First-principles data

crystal	space group	functional	result
ZnTe(110) [F$\bar{4}$3m] on top of As$_{2}$Te$_{3}$(201) [C2/m]	-	r2SCAN+rVV10 with HSE06 band edges	valence offset (film less substrate) -0.0430 eV; conduction offset (film less substrate) 1.33 eV
HfCo5	Cmmm	r2SCAN meta-GGA	magnetisation 1.10 T; spin polarisation at Fermi level -57 %
triclinic Cr$_{2}$MnCsO$_{8}$	#2	r2SCAN+U shifted to the HSE06 gap	onset of direct absorption at 1 per μm 2.81 eV; calculated onset above band gap 0.10 eV; onset of direct absorption at 10 per μm 3.62 eV; direct absorption at 589 nm 0.00 per μm; efficiency of an ideal solar cell 0.5 μm thick by direct absorption 2.1 %
tetragonal AuPd$_{2}$La$_{5}$	#140	r2SCAN meta-GGA	density 8.07 g/cm³